DFT results

compound; space group; method; result
Zr6O; R-3, rhombohedral; r2SCAN; "cell volume V (hexagonal axes) 429.0 Å³; number of formula units Z 3; volume per atom 20.43 Å³"
Rb4MoO6; P1, triclinic; r²SCAN+rVV10; unit cell volume (11 atoms) 244.4 Å³